Calculated properties

formula & symmetry & method & spectral extent of optical hyperbolicity [eV] & mean ε2 over 800–2500 nm (interband only, no Drude term) \\
\hline
In$_5$Sn$_7$ & Pmm2 & DFT (r2SCAN) & 0.00 & 82 \\
Ta$_2$NbW$_3$Mo$_6$ & Immm & DFT (r2SCAN) & 0.00 & 34 \\
LaNiZn & C2/m & DFT (r2SCAN) & 0.00 & 40 \\
Ca$_2$PtCu$_2$ & Immm & DFT (r2SCAN) & 0.00 & 19 \\
Sr3Pt7B2 & R-3m & DFT (r2SCAN) & 0.00 & 42 \\